La<sub>2</sub>IrGa<sub>10</sub> (I4/mmm, tetragonal) / r2SCAN / states at the Fermi level per eV per atom of its element (La 5d): 0.28 / states at the Fermi level per eV per atom of its element (La 4f): 0.13 / states at the Fermi level per eV per atom of its element (Ir 5d): 0.23 / states at the Fermi level per eV per atom of its element (Ga 4s): 0.045 / states at the Fermi level per eV per atom of its element (Ga 4p): 0.22
ScCu<sub>9</sub>In<sub>2</sub> (R-3m, rhombohedral) / r2SCAN / states at the Fermi level per eV per atom of its element (Sc 3d): 1.28 / states at the Fermi level per eV per atom of its element (Cu 3d): 0.13 / states at the Fermi level per eV per atom of its element (In 5s): 0.075 / states at the Fermi level per eV per atom of its element (In 5p): 0.50
Mg<sub>2</sub>AgAu<sub>4</sub>Zn (P4/mmm, tetragonal) / r2SCAN / states at the Fermi level per eV per atom of its element (Ag 4d): 0.039 / states at the Fermi level per eV per atom of its element (Au 5d): 0.052 / states at the Fermi level per eV per atom of its element (Zn 3d): 0.005
TiPtZn2 (F-43m) / r2SCAN / states at the Fermi level per eV per atom of its element (Ti 3d): 1.06 / states at the Fermi level per eV per atom of its element (Pt 5d): 0.16 / states at the Fermi level per eV per atom of its element (Zn 3d): 0.011
CeZnGe (P63/mmc) / r2SCAN / states at the Fermi level per eV per atom of its element (Ce 5d): 0.35 / states at the Fermi level per eV per atom of its element (Ce 4f): 0.36 / states at the Fermi level per eV per atom of its element (Zn 3d): 0.006 / states at the Fermi level per eV per atom of its element (Ge 4s): 0.003 / states at the Fermi level per eV per atom of its element (Ge 4p): 0.056
MnNi<sub>6</sub>Rh<sub>2</sub> (C2/m, monoclinic) / r2SCAN / states at the Fermi level per eV per atom of its element (Mn 3d): 0.56 / states at the Fermi level per eV per atom of its element (Ni 3d): 0.96 / states at the Fermi level per eV per atom of its element (Rh 4d): 0.91
CrNi<sub>5</sub>Al<sub>6</sub> (Cmmm, orthorhombic) / r2SCAN / states at the Fermi level per eV per atom of its element (Cr 3d): 0.61 / states at the Fermi level per eV per atom of its element (Ni 3d): 0.39 / states at the Fermi level per eV per atom of its element (Al 3p): 0.20
Sr2Pt4Zn3Ge (P-4m2) / r2SCAN / states at the Fermi level per eV per atom of its element (Sr 4d): 0.42 / states at the Fermi level per eV per atom of its element (Pt 5d): 0.24 / states at the Fermi level per eV per atom of its element (Zn 3d): 0.009 / states at the Fermi level per eV per atom of its element (Ge 4s): 0.042 / states at the Fermi level per eV per atom of its element (Ge 4p): 0.81
Y<sub>3</sub>RhIr<sub>2</sub>InSn<sub>2</sub> (Amm2, orthorhombic) / r2SCAN / states at the Fermi level per eV per atom of its element (Sn 5p): 0.62
Nb<sub>2</sub>S (C2/m, monoclinic) / r2SCAN / states at the Fermi level per eV per atom of its element (Nb 4d): 0.72 / states at the Fermi level per eV per atom of its element (S 3p): 0.12
La<sub>3</sub>IrSi<sub>2</sub> (Pnma, orthorhombic) / r2SCAN / states at the Fermi level per eV per atom of its element (La 5d): 0.36 / states at the Fermi level per eV per atom of its element (La 4f): 0.043 / states at the Fermi level per eV per atom of its element (Ir 5d): 0.17 / states at the Fermi level per eV per atom of its element (Si 3p): 0.17
Mg<sub>2</sub>Ru<sub>5</sub>GeSi<sub>2</sub> (P4/mbm, tetragonal) / r2SCAN / states at the Fermi level per eV per atom of its element (Ru 4d): 0.73 / states at the Fermi level per eV per atom of its element (Ge 4s): 0.011 / states at the Fermi level per eV per atom of its element (Ge 4p): 0.14 / states at the Fermi level per eV per atom of its element (Si 3p): 0.11
ZrPdCuAl (P-6m2, hexagonal) / r2SCAN / states at the Fermi level per eV per atom of its element (Zr 4d): 1.25 / states at the Fermi level per eV per atom of its element (Pd 4d): 0.20 / states at the Fermi level per eV per atom of its element (Cu 3d): 0.18 / states at the Fermi level per eV per atom of its element (Al 3p): 0.50
Sr2Rh2P (C2/c) / r2SCAN / states at the Fermi level per eV per atom of its element (Sr 4d): 0.066 / states at the Fermi level per eV per atom of its element (Rh 4d): 0.070 / states at the Fermi level per eV per atom of its element (P 3p): 0.10
LaNi<sub>2</sub>Ge<sub>2</sub> (I4/mmm, tetragonal) / r2SCAN / states at the Fermi level per eV per atom of its element (La 5d): 0.87 / states at the Fermi level per eV per atom of its element (La 4f): 0.073 / states at the Fermi level per eV per atom of its element (Ni 3d): 0.95 / states at the Fermi level per eV per atom of its element (Ge 4s): 0.042 / states at the Fermi level per eV per atom of its element (Ge 4p): 0.44
ZrRh<sub>6</sub>Ge<sub>4</sub> (P-6m2, hexagonal) / r2SCAN / states at the Fermi level per eV per atom of its element (Zr 4d): 0.56 / states at the Fermi level per eV per atom of its element (Rh 4d): 0.45 / states at the Fermi level per eV per atom of its element (Ge 4s): 0.039 / states at the Fermi level per eV per atom of its element (Ge 4p): 0.14
ScNiRuAl (F-43m, cubic) / r2SCAN / states at the Fermi level per eV per atom of its element (Sc 3d): 0.16 / states at the Fermi level per eV per atom of its element (Ni 3d): 0.20 / states at the Fermi level per eV per atom of its element (Ru 4d): 0.16 / states at the Fermi level per eV per atom of its element (Al 3p): 0.11
Pd6AgAu (P4/mmm) / r2SCAN / states at the Fermi level per eV per atom of its element (Pd 4d): 1.20 / states at the Fermi level per eV per atom of its element (Ag 4d): 0.048 / states at the Fermi level per eV per atom of its element (Au 5d): 0.13
La<sub>3</sub>IrPt<sub>2</sub>Zn<sub>3</sub> (P-62m, hexagonal) / r2SCAN / states at the Fermi level per eV per atom of its element (La 5d): 0.89 / states at the Fermi level per eV per atom of its element (La 4f): 0.12 / states at the Fermi level per eV per atom of its element (Ir 5d): 0.42 / states at the Fermi level per eV per atom of its element (Pt 5d): 0.13 / states at the Fermi level per eV per atom of its element (Zn 3d): 0.008
TiMnFeSn (F-43m, cubic) / r2SCAN / states at the Fermi level per eV per atom of its element (Ti 3d): 0.43 / states at the Fermi level per eV per atom of its element (Mn 3d): 0.36 / states at the Fermi level per eV per atom of its element (Fe 3d): 0.56 / states at the Fermi level per eV per atom of its element (Sn 5s): 0.018 / states at the Fermi level per eV per atom of its element (Sn 5p): 0.12
YNiCuSn<sub>2</sub> (I-4m2, tetragonal) / r2SCAN / states at the Fermi level per eV per atom of its element (Y 4d): 0.61 / states at the Fermi level per eV per atom of its element (Ni 3d): 0.50 / states at the Fermi level per eV per atom of its element (Cu 3d): 0.092 / states at the Fermi level per eV per atom of its element (Sn 5s): 0.038 / states at the Fermi level per eV per atom of its element (Sn 5p): 0.25
LaPt<sub>2</sub>Si<sub>3</sub> (I4/mmm, tetragonal) / r2SCAN / states at the Fermi level per eV per atom of its element (La 5d): 0.86 / states at the Fermi level per eV per atom of its element (La 4f): 0.12 / states at the Fermi level per eV per atom of its element (Pt 5d): 0.43 / states at the Fermi level per eV per atom of its element (Si 3p): 0.40
SrPt<sub>3</sub>Au<sub>9</sub> (C2/m, monoclinic) / r2SCAN / states at the Fermi level per eV per atom of its element (Sr 4d): 0.14 / states at the Fermi level per eV per atom of its element (Pt 5d): 0.42 / states at the Fermi level per eV per atom of its element (Au 5d): 0.10
ErMg<sub>2</sub> Laves phase / r2SCAN / states at the Fermi level per eV per atom of its element (Er 5d): 1.61
Fe<sub>2</sub>RuGe (Pmmm, orthorhombic) / r2SCAN / states at the Fermi level per eV per atom of its element (Fe 3d): 0.48 / states at the Fermi level per eV per atom of its element (Ru 4d): 0.58 / states at the Fermi level per eV per atom of its element (Ge 4s): 0.029 / states at the Fermi level per eV per atom of its element (Ge 4p): 0.18
Nb<sub>6</sub>VAl (Cmmm, orthorhombic) / r2SCAN / states at the Fermi level per eV per atom of its element (Nb 4d): 0.83 / states at the Fermi level per eV per atom of its element (V 3d): 1.17 / states at the Fermi level per eV per atom of its element (Al 3p): 0.32
Cu<sub>6</sub>ZnGa<sub>2</sub> (C2/m, monoclinic) / r2SCAN / states at the Fermi level per eV per atom of its element (Cu 3d): 0.092 / states at the Fermi level per eV per atom of its element (Zn 3d): 0.009 / states at the Fermi level per eV per atom of its element (Ga 4s): 0.079 / states at the Fermi level per eV per atom of its element (Ga 4p): 0.43
Y6Pt5Ag (Immm) / r2SCAN / states at the Fermi level per eV per atom of its element (Y 4d): 0.63 / states at the Fermi level per eV per atom of its element (Pt 5d): 0.22 / states at the Fermi level per eV per atom of its element (Ag 4d): 0.068
AgSF (P-1) / r2SCAN / states at the Fermi level per eV per atom of its element (Ag 4d): 0.12 / states at the Fermi level per eV per atom of its element (S 3p): 0.25 / states at the Fermi level per eV per atom of its element (F 2p): 0.028
CsPaOsO6 (Imma) / r2SCAN / states at the Fermi level per eV per atom of its element (Pa 6d): 0.15 / states at the Fermi level per eV per atom of its element (Pa 5f): 0.33 / states at the Fermi level per eV per atom of its element (Os 5d): 2.28 / states at the Fermi level per eV per atom of its element (O 2p): 0.35
Ca<sub>3</sub>Cu<sub>4</sub>Sb<sub>4</sub> (P-3m1, trigonal) / r2SCAN / states at the Fermi level per eV per atom of its element (Ca 3d): 0.19 / states at the Fermi level per eV per atom of its element (Cu 3d): 0.15 / states at the Fermi level per eV per atom of its element (Sb 5s): 0.012 / states at the Fermi level per eV per atom of its element (Sb 5p): 0.47
ScRu2Sn (Fm-3m) / r2SCAN / states at the Fermi level per eV per atom of its element (Sc 3d): 0.48 / states at the Fermi level per eV per atom of its element (Ru 4d): 1.23 / states at the Fermi level per eV per atom of its element (Sn 5s): 0.071 / states at the Fermi level per eV per atom of its element (Sn 5p): 0.37